Simulation summary

When SiC2N4(110) [Pn-3m] on AgInSe2(101) [I-42d] is calculated with r2SCAN+rVV10, the work of separation is 0.32 J/m², the shortest distance across is 2.09 Å and the interface dipole is -0.26 eV.

We ran r2SCAN+rVV10 on La2SiO5(010) [P21/c] on Zn2V2O7(021) [C2/m] and found that its work of separation is 1.09 J/m², its shortest distance across is 1.88 Å and its interface dipole is -0.982 eV.

When Pb(111) on TaN-ended Ta2N(11−21) (ε-Fe2N structure) is calculated with r2SCAN+rVV10, the work of separation is 1.88 J/m², the work of adhesion (at most twice the metal's surface energy) is 0.93 J/m², the contact angle is 0 degrees and the spacing is 2.40 Å.

When P63/mmc Nd(0001) on R-3m RbTmO2(0001) is calculated with r2SCAN+rVV10 (remark: this method failed a lab check: work of separation), the work of separation is 0.22 J/m².

When SrZnF4(001) [I41/a] on MoS2(0001) [P63/mmc], lattice match 2 is calculated with r2SCAN+rVV10, the work of separation is 0.278 J/m², the shortest distance across is 3.01 Å and the interface dipole is 0.243 eV.

We ran r2SCAN+rVV10 on Ti(0001) [P63/mmc] on MgGeN2(100) [Pna21] (remark: this method failed a lab check: work of separation) and found that its work of separation is 3.34 J/m².

We ran r2SCAN+rVV10 on HfN(100) [Fm-3m] on SrAs(10-10) [P-62m] (remark: this method failed a lab check: work of separation) and found that its work of separation is 1.36 J/m².

When Zr3GeO8(001) [I-42m] on ScTaO4(010) [P2/c] is calculated with r2SCAN+rVV10, the work of separation is 2.44 J/m², the shortest distance across is 2.11 Å and the interface dipole is 0.861 eV.

We ran r2SCAN+rVV10 on ZnO2H2(001) [P212121] on CdTe(110) [F-43m] and found that its work of separation is 0.660 J/m², its shortest distance across is 2.25 Å and its interface dipole is 0.597 eV.

When Ta(110) [Im-3m] on FeAl6(111) [Cmcm] is calculated with r2SCAN+rVV10, the work of separation is 3.74 J/m², the shortest distance across is 2.60 Å and the contact potential is 0.64 eV.

When NbAs(101) [I41md] on YInO3(11-20) [P63cm] is calculated with r2SCAN+rVV10 (remark: this method failed a lab check: work of separation), the work of separation is 1.80 J/m².

We ran r2SCAN+rVV10 on Ga2AsP(100) [P-4m2] [zincblende (110)] on BaTiO3(100) [P4mm], lattice match 4 and found that its work of separation is 0.743 J/m², its shortest distance across is 1.93 Å and its interface dipole is 0.996 eV.

When I41/a SrMoO4(001) on Fm-3m LaN(100) is calculated with r2SCAN+rVV10, the work of separation is 0.79 J/m², the shortest distance across is 2.56 Å and the interface dipole is 0.53 eV.

When bilayer NiC4N2H8O4 is calculated with r2SCAN+rVV10, the work of separation is 0.560 J/m², the shear stiffness is 20.4 GPa/nm and the gap between the layers' outermost nuclei is 1.24 Å.

When SiC2N4(110) [Pn-3m] on SiGe(110) [F-43m] is calculated with r2SCAN+rVV10, the work of separation is 1.04 J/m², the shortest distance across is 1.79 Å and the interface dipole is -0.345 eV.

When bilayer Ni(OH)2 is calculated with r2SCAN+rVV10, the work of separation is 0.632 J/m², the shear stiffness is 87.6 GPa/nm and the gap between the layers' outermost nuclei is 0.528 Å.